Computed values

Q: What does r²SCAN+rVV10 give for monoclinic KEu₂I₅ (P2₁/c)?
A: The gap slope with pressure is -118 meV/GPa, the calculated gap slope with log volume is 2.49 eV, the calculated least direct gap slope with log volume is 2.49 eV, the log moment slope with log volume is 0.00 and the hydrostatic bulk modulus is 21.1 GPa.

Q: What does r²SCAN+rVV10 with HSE06 band edges give for Sr on Ag's site in Ag2HgSnTe2S2 (C2) (in the growth that favours it most)?
A: The formation energy with Fermi level at valence band top (charge +1) is 0.77 eV and the formation energy with Fermi level at valence band top (charge 0) is 1.42 eV.

Q: What does r²SCAN+U give for a (100)-oriented triclinic CaMnP₂O₇ surface (P-1) (outermost layer O, subsurface O, from the bulk band edges)?
A: The surface electron affinity is 2.6 eV.

Q: What does DFT-r2SCAN give for hexagonal TaWCo₆ (P-6m2)?
A: The elastic constant (C11) is 405 GPa, the elastic constant (C12) is 184 GPa, the elastic constant (C13) is 112 GPa, the elastic constant (C33) is 443 GPa and the elastic constant (C44) is 102 GPa.

Q: What does DFT-PBEsol give for FePt2Hg (P4/mmm)?
A: The magnetic moment is 0.9 μB per atom.

Q: What does r²SCAN+rVV10 give for monoclinic Na₂MnCrTe₄ (P2/m)?
A: The sizes of spin moments (with spin-orbit coupling, Mn) is 4.17 μB, the sizes of spin moments (with spin-orbit coupling, Cr) is 3.19 μB and the net spin moment (with spin-orbit coupling) is 7.09 μB per formula unit.

Q: What does HISS give for cubic CdRhNiPb (F-43m)?
A: The lowest optical phonon at the zone centre (negative if imaginary) is 94.80 cm⁻¹.

Q: What does r²SCAN+rVV10 with HSE06 band edges give for ZrO₂(110) [P2₁/c] covered by Bi₂Se₃O₁₀(11-1) [C2/c]?
A: The valence offset (film less substrate) is -0.47 eV.

Q: What does r²SCAN+U give for rhombohedral CoIn(BO₃)₂ (R-3)?
A: The field gradient Vzz (Co) is 0.066 ×10²¹ V/m², the field gradient's asymmetry (Co) is 0.05, the quadrupole coupling size (Co) is 0.667 MHz, the highest NQR line (Co) is 0.143 MHz, the field gradient Vzz (In) is -4.92 ×10²¹ V/m² and the field gradient's asymmetry (In) is 0.00.

Q: What does SevenNet-l3i5 (machine-learned potential) give for tetragonal ZrWCoSi₂ (I-4m2) (+1.5% biaxial strain in the (110) plane) (remark: without LO-TO splitting)?
A: The highest zone-center phonon is 476 cm⁻¹.

Task: estimate the DFT-HSE06 result for tungsten incorporated on the molybdenum sublattice in rhombohedral MoNi₂Si₃ (R3m) (1 in 4).
Answer: density of states within about 0.4 eV of the Fermi level 0.279 states/eV per atom

Task: estimate the r²SCAN+rVV10 result for monoclinic Rb₆AlSb₃ (P2₁/m).
Answer: electron density of states mass 0.25 m_e, effective density of conduction states at 300 K 3.1e+18 per cm³, distance to the next conduction band 0.66 eV, hole mass 1.7 m_e, hole density of states mass 1.7 m_e and effective density of valence states at 300 K 5.7e+19 per cm³

Q: What does DFT-r2SCAN give for monoclinic Ti₄NSe₅ (C2/m)?
A: The wavelength (dip in reflectance) is 460 nm and the reflectance (dip in reflectance) is 30 %.

Q: What does DFT-r2SCAN give for monoclinic Sr₅FeMo₄O₁₅ (C2/m)?
A: The shear modulus is 91 GPa and the Young's modulus is 235 GPa.

Task: estimate the DFT-r2SCAN result for monoclinic AgZn₄Al (C2/c).
Answer: resistivity times mean free path along worst axis 13.0 ×10⁻¹⁶ Ω m²

Q: What does DD-RSH-CAM give for an oxygen vacancy in monoclinic Hf₃O₃N₂ (Cm) (site 2a at 0.91 0 0.82)?
A: The transition level above valence band (+2/+1) is 2.67 eV, the transition level below conduction band (+2/+1) is 2.69 eV, the transition level above valence band (+1/0) is 3.25 eV, the transition level below conduction band (+1/0) is 2.11 eV, the transition level above valence band (0/-1) is 4.60 eV and the transition level below conduction band (0/-1) is 0.76 eV.